Simulation summary

Q: What does HSE06 + SOC give for HfPtSi (Pnma)?
A: The undoped Seebeck coefficient (c, 300 K) is -18 μV/K, the undoped Seebeck coefficient (c, 600 K) is -27 μV/K and the undoped Seebeck coefficient (c, 900 K) is -38 μV/K.

Q: What does r2SCAN + SOC give for perovskite BiRhO₃ (remark: The undoped crystal's own electrons and holes change the coefficient by 10 μV/K or more up to 10¹⁹ per cm³ at 600 K and up to 10²⁰ at 900 K, and the second set's often at heavier doping and lower temperature too. Those values, of which some even have their sign reversed, hang on the gap, and on giving electrons and holes the same relaxation time. r2SCAN usually makes a gap too narrow. HSE06 gives these bands a gap of 1.65 eV)?
A: The undoped Seebeck coefficient (a, 300 K) is -231 μV/K, the undoped Seebeck coefficient (a, 600 K) is -176 μV/K, the undoped Seebeck coefficient (a, 900 K) is -157 μV/K, the undoped Seebeck coefficient (b, 300 K) is 540 μV/K, the undoped Seebeck coefficient (b, 600 K) is 260 μV/K and the undoped Seebeck coefficient (b, 900 K) is 117 μV/K.

Task: estimate the HSE06 + SOC result for tetragonal CuHg₂GaS₄ (I-4).
Answer: undoped Seebeck coefficient (600 K) -584 μV/K and undoped Seebeck coefficient (900 K) -372 μV/K

Q: What does r2SCAN + SOC give for stibnite Sb2S3 (Pnma)?
A: The undoped Seebeck coefficient (a, 900 K) is 195 μV/K and the undoped Seebeck coefficient (b, 900 K) is -582 μV/K.